Crystal	Space group	System	Theory	Remark	Result
C7H10Cl3NO4	P31	-	r²SCAN+rVV10	-	electron band mass 14.00 m_e
Ac4SbBr5	C2/m	-	r²SCAN+rVV10	-	enthalpy of formation -1.77 eV atom⁻¹
beta-MnNi	-	-	r²SCAN	-	enthalpy of formation -0.29 eV atom⁻¹
Mg2TiPb	P4/mmm	-	PBEsol+DMFT	-	calculated band gap E_g 0.00 eV
Nb (110) contact to single-layer SnSe2	-	-	r²SCAN+rVV10	the sheet didn't stay whole	unrelaxed separation energy per unit area 6.092 J/m²; interlayer distance 1.879 Å; contact work function 4.625 eV; VL shift on addition of the two-dimensional layer 1.028 eV
Rb2NaOBr	P4/mmm	-	r²SCAN+rVV10	-	calculated band gap E_g 1.34 eV
SrCa2P	R-3m	-	r²SCAN+rVV10	-	mean atomic volume 39.5 Å³ per atom
Fm-3m DyH2(111) on R-3c Al2O3(0001)	-	-	r²SCAN+rVV10 with HSE06 band edges	this method failed a lab check: a barrier's change between two metals on one substrate; 4f levels left out	barrier height Φ_Bn 3.58 eV; barrier height Φ_Bp 4.62 eV
Rh4Pd6ZnSi5	Pm	-	r²SCAN	-	enthalpy of formation -0.66 eV atom⁻¹
Mg2Cd2TeSe3	C2	H_{i}, at the defect's most favorable μ limit	r²SCAN+rVV10 with HSE06 band edges	-	E_form (E_F at midgap) 1.70 eV
Li2TaNbO6	R3	-	HSE06	-	magnetization M 0.00 μ_B/atom
Y5Ni4AuSnSb4	I-4	temperature: 300	r²SCAN	-	max. principal κ_L (300 K, BTE, r2SCAN) 3.48 W m⁻¹ K⁻¹; average lattice thermal conductivity κ_L at room temperature without isotope scattering (Boltzmann transport equation, r2SCAN) 3.11 W m⁻¹ K⁻¹; four-phonon scattering fraction for heat-carrying modes at room temperature from the Boltzmann transport equation with r2SCAN 5.0 %; mean free path above which phonons carry half of the heat at room temperature (Boltzmann transport, r²SCAN) 36.9 nm; a-axis lattice thermal conductivity at room temperature (r2SCAN, phonon BTE) 2.88 W m⁻¹ K⁻¹; b-axis lattice thermal conductivity at room temperature from the Boltzmann transport equation with r2SCAN 2.88 W m⁻¹ K⁻¹
BaAu2GeSe3S	P1	-	r²SCAN+rVV10	-	stiffness matrix element C24 -2.2 GPa; stiffness matrix element C25 -0.2 GPa; stiffness matrix element C26 0.5 GPa; stiffness matrix element C34 -2.1 GPa; stiffness matrix element C35 -0.3 GPa; stiffness matrix element C36 -1.8 GPa
Ti3Ta3Mn6Ge5Si	Amm2	-	r²SCAN+DMFT at 600 K with a fixed double counting, paramagnetic	-	calculated paramagnetic-phase band gap from dynamical mean-field theory 0.0 eV; largest equal-time local moment ⟨m_z²⟩^(1/2) from dynamical mean-field theory (DMFT) 2.19 μB; largest dynamically screened local magnetic moment along a single axis in the paramagnetic phase (DMFT) 0.96 μB
BaSnS2	P21/c	-	r²SCAN+rVV10	-	stiffness matrix element C11 79.1 GPa; stiffness matrix element C12 17.4 GPa; stiffness matrix element C13 22.2 GPa; stiffness matrix element C22 52.8 GPa; stiffness matrix element C23 12.5 GPa; stiffness matrix element C33 80.0 GPa
Na2Sr3LaCuZn4Si5	R3m	-	r²SCAN+rVV10	-	magnetization M 0.00 μ_B/atom